At the DFT-r2SCAN level, monoclinic Ta₂RuPd₆ (C2/m, no. 12) shows a ΔE_hull of 73 meV/atom, a cohesion energy of 5.56 eV atom⁻¹, a total density of states (TDOS) at E_F of 0.71 per eV per atom, a Sommerfeld constant without mass enhancement of 15.12 mJ/(mol K²), a crystallographic density D_x of 13.39 g/cm^3 and a formation enthalpy with spin-orbit coupling of -0.355 eV atom⁻¹. At the DFT-r2SCAN level, monoclinic Sr₈AgSn₂ (C2/m, no. 12) shows a ΔE_hull of 64 meV/atom, a cohesion energy of 2.56 eV atom⁻¹, a total density of states (TDOS) at E_F of 0.36 per eV per atom, a Sommerfeld constant without mass enhancement of 9.5 mJ/(mol K²), a crystallographic density D_x of 3.91 g/cm^3 and a formation enthalpy with spin-orbit coupling of -0.401 eV atom⁻¹. At the DFT-r2SCAN level, orthorhombic MgTi (Pmmn, no. 59) shows a ΔE_hull of 55 meV/atom, a cohesion energy of 3.14 eV atom⁻¹, a total density of states (TDOS) at E_F of 0.49 per eV per atom, a Sommerfeld constant without mass enhancement of 2.28 mJ/(mol K²) and a crystallographic density D_x of 3.06 g/cm^3. At the DFT-r2SCAN level, monoclinic CaY₃Zr₂N₆ (C2/m, no. 12) shows a ΔE_hull of 34 meV/atom, a cohesion energy of 6.42 eV atom⁻¹, a total density of states (TDOS) at E_F of 0.14 per eV per atom, a Sommerfeld constant without mass enhancement of 4.0 mJ/(mol K²) and a crystallographic density D_x of 5.83 g/cm^3. At the DFT-r2SCAN level, orthorhombic ordered Zr₁.₅Ti₀.₅In (Cmmm, no. 65) shows a ΔE_hull of 44 meV/atom, a cohesion energy of 4.71 eV atom⁻¹, a total density of states (TDOS) at E_F of 0.76 per eV per atom, a Sommerfeld constant without mass enhancement of 5.37 mJ/(mol K²) and a crystallographic density D_x of 7.09 g/cm^3. According to DFT-r2SCAN, tetragonal Ti₂Pt₉Cu (P4/mmm, no. 123) has a ΔE_hull of 0.0 meV/atom, a cohesion energy of 6.06 eV atom⁻¹, a total density of states (TDOS) at E_F of 0.82 per eV per atom, a Sommerfeld constant without mass enhancement of 23.2 mJ/(mol K²), a crystallographic density D_x of 17.87 g/cm^3 and a formation enthalpy with spin-orbit coupling of -0.672 eV atom⁻¹. At the DFT-r2SCAN level, monoclinic VWAs₄ (Cm, no. 8) shows a ΔE_hull of 0.0 meV/atom, a cohesion energy of 4.29 eV atom⁻¹, a total density of states (TDOS) at E_F of 0.27 per eV per atom, a Sommerfeld constant without mass enhancement of 3.84 mJ/(mol K²), a crystallographic density D_x of 8.91 g/cm^3 and a formation enthalpy with spin-orbit coupling of -0.256 eV atom⁻¹. At the DFT-r2SCAN level, cubic La₄CuGa₁₂ (Im3̄m, no. 229) shows a ΔE_hull of 127 meV/atom, a cohesion energy of 3.69 eV atom⁻¹, a total density of states (TDOS) at E_F of 0.35 per eV per atom, a Sommerfeld constant without mass enhancement of 14.3 mJ/(mol K²) and a crystallographic density D_x of 6.84 g/cm^3. At the DFT-r2SCAN level, triclinic FeRhSb₄ (P1̄, no. 2) shows a ΔE_hull of 90 meV/atom, a cohesion energy of 3.59 eV atom⁻¹, a total density of states (TDOS) at E_F of 0.45 per eV per atom, a Sommerfeld constant without mass enhancement of 6.36 mJ/(mol K²), a crystallographic density D_x of 8.24 g/cm^3 and a formation enthalpy with spin-orbit coupling of -0.203 eV atom⁻¹. According to DFT-r2SCAN, tetragonal ordered SrZn₂Sn₀.₅Ge₁.₅ (P4̄m2, no. 115) has a ΔE_hull of 4 meV/atom, a cohesion energy of 2.85 eV atom⁻¹, a total density of states (TDOS) at E_F of 0.16 per eV per atom, a Sommerfeld constant without mass enhancement of 1.90 mJ/(mol K²), a crystallographic density D_x of 6.07 g/cm^3 and a formation enthalpy with spin-orbit coupling of -0.413 eV atom⁻¹. According to DFT-r2SCAN, hexagonal LiCaSn (P6̄m2, no. 187) has a ΔE_hull of 0.0 meV/atom, a cohesion energy of 2.95 eV atom⁻¹, a total density of states (TDOS) at E_F of 0.34 per eV per atom, a Sommerfeld constant without mass enhancement of 2.40 mJ/(mol K²), a crystallographic density D_x of 3.67 g/cm^3 and a formation enthalpy with spin-orbit coupling of -0.643 eV atom⁻¹. At the DFT-r2SCAN level, rhombohedral NiPd₁₂Cu₆ (R3̄, no. 148) shows a ΔE_hull of 26 meV/atom, a cohesion energy of 4.12 eV atom⁻¹, a total density of states (TDOS) at E_F of 0.77 per eV per atom, a Sommerfeld constant without mass enhancement of 34.6 mJ/(mol K²) and a crystallographic density D_x of 10.9 g/cm^3. According to DFT-r2SCAN, monoclinic Y₅Pt (C2/m, no. 12) has a ΔE_hull of 99 meV/atom, a cohesion energy of 4.79 eV atom⁻¹, a total density of states (TDOS) at E_F of 0.74 per eV per atom, a Sommerfeld constant without mass enhancement of 10.44 mJ/(mol K²), a crystallographic density D_x of 6.02 g/cm^3 and a formation enthalpy with spin-orbit coupling of -0.397 eV atom⁻¹. According to DFT-r2SCAN, cubic MgIrPdSn (F4̄3m, no. 216) has a ΔE_hull of 41 meV/atom, a cohesion energy of 4.53 eV atom⁻¹, a total density of states (TDOS) at E_F of 0.46 per eV per atom, a Sommerfeld constant without mass enhancement of 4.40 mJ/(mol K²), a crystallographic density D_x of 11.31 g/cm^3 and a formation enthalpy with spin-orbit coupling of -0.463 eV atom⁻¹. According to DFT-r2SCAN, monoclinic Ni₃SnSe₄ (C2, no. 5) has a ΔE_hull of 112 meV/atom, a cohesion energy of 3.68 eV atom⁻¹, a total density of states (TDOS) at E_F of 0.34 per eV per atom, a Sommerfeld constant without mass enhancement of 6.40 mJ/(mol K²), a crystallographic density D_x of 5.94 g/cm^3 and a formation enthalpy with spin-orbit coupling of -0.260 eV atom⁻¹. At the DFT-r2SCAN level, rhombohedral Sc₄MgRh₂Ga (R3̄m, no. 166) shows a ΔE_hull of 89 meV/atom, a cohesion energy of 4.60 eV atom⁻¹, a total density of states (TDOS) at E_F of 0.54 per eV per atom, a Sommerfeld constant without mass enhancement of 10.16 mJ/(mol K²) and a crystallographic density D_x of 5.45 g/cm^3.